With r2SCAN, we obtain for Ir3Bi2S2 in C2/m a Re εr at 633 nm wavelength of 9.3 and an Im(ε) at 633 nm of 16. Calculations on SrPdSn in P6̄2m with r2SCAN yield a Re εr at 633 nm wavelength of -2.2 and an Im(ε) at 633 nm of 18. Calculations on NbFeNiAl in F4̄3m with r2SCAN yield a Re εr at 633 nm wavelength of 9.9 and an Im(ε) at 633 nm of 25. Calculations on Y3Pt4Si2 in C2/m with r2SCAN yield a Re εr at 633 nm wavelength of -4.4 and an Im(ε) at 633 nm of 12. Calculations on La₄AgIn₃ in P4/mmm with r2SCAN yield a Re εr at 633 nm wavelength of -3.8 and an Im(ε) at 633 nm of 24. With r2SCAN, we obtain for RuPt₃ in P4/mmm a Re εr at 633 nm wavelength of -27 and an Im(ε) at 633 nm of 27. With r2SCAN, we obtain for Pd₆In₂H in Fm3̄m a Re εr at 633 nm wavelength of -13 and an Im(ε) at 633 nm of 30. With r2SCAN, we obtain for BaAsTeO6 in P312 a Re εr at 633 nm wavelength of 4.1 and an Im(ε) at 633 nm of 0.02. With r²SCAN+rVV10, we obtain for SrSbAs in Pm a Re εr at 633 nm wavelength of 9.3 and an Im(ε) at 633 nm of 15. With r2SCAN, we obtain for ScPd₃Sn₂ in Cmmm a Re εr at 633 nm wavelength of -3.4 and an Im(ε) at 633 nm of 15. With r2SCAN, we obtain for IrPt₃Ge₄ in Pm a Re εr at 633 nm wavelength of 11 and an Im(ε) at 633 nm of 18. Calculations on EuGa₂Al₂ in I4/mmm with r2SCAN yield a Re εr at 633 nm wavelength of 7.7 and an Im(ε) at 633 nm of 21. Calculations on Ag4Zn5Al2 in P2/m with r2SCAN yield a Re εr at 633 nm wavelength of -21 and an Im(ε) at 633 nm of 27. With r²SCAN+rVV10, we obtain for RuIrTe₆ in P1̄ a Re εr at 633 nm wavelength of 12 and an Im(ε) at 633 nm of 18. Calculations on Mg2NiGa8 in P4/mmm with r2SCAN yield a Re εr at 633 nm wavelength of -32 and an Im(ε) at 633 nm of 30. Calculations on YMg₃Zn₄ in P4/mmm with r2SCAN yield a Re εr at 633 nm wavelength of -15 and an Im(ε) at 633 nm of 23.